[DFT (PBEsol)] Cd₂InO₆Sb in R3, #146, using the Mg₂InSbO₆ cell parameters: bulk modulus B = 267 GPa
[r2SCAN meta-GGA] Ca₂MgO₃ in P-3m1, #164: bulk modulus B = 129 GPa
[r2SCAN meta-GGA] BiLi₂Rh₂TlZr₂ in I-42d, #122: bulk modulus B = 123 GPa
[r2SCAN meta-GGA] BaCuScSe₃ in Cmcm, #63: bulk modulus B = 55 GPa
[r2SCAN meta-GGA] Sc6Se5S in C2/m: bulk modulus B = 84 GPa
[r2SCAN meta-GGA] BaF₃Li in Pm-3m, #221: bulk modulus B = 80 GPa [experiment: bulk modulus = 74.24 GPa (single crystal, 293 K, adiabatic, ultrasonic pulse)]
[r2SCAN+rVV10] AuSe₄Sn₂ in Cc, #9: bulk modulus B = 49 GPa
[r2SCAN meta-GGA] Cr₄MoSc in F-43m, #216: bulk modulus B = 216 GPa